Computed values

According to r2SCAN, KCuCO3F (space group Pmc2_1, no. 26) (at a temperature of 300 K) has a median velocity of phonons carrying heat along the best-conducting direction of 1.8 km s⁻¹ and a median lifetime of the phonons responsible for heat conduction along the easiest heat-flow direction of 1.6 ps.
According to r2SCAN, TaVMo2 intermetallic (space group Pmma, no. 51) has an avg. Bader vol. (Ta) of 15.3 Å³, an avg. Bader vol. (V) of 11.0 Å³ and an avg. Bader vol. (Mo) of 17.9 Å³.
At the r²SCAN+rVV10 level, a small electron polaron in silver indium gallium telluride Ag2InGaTe4 (space group I-4, no. 82) (remark: no self-trapped carrier was found) shows a self-trapping energy of 0.00 eV.
According to r2SCAN, Pb2CdSnS4 (space group Imm2) has a heat of formation of -0.6 eV atom⁻¹.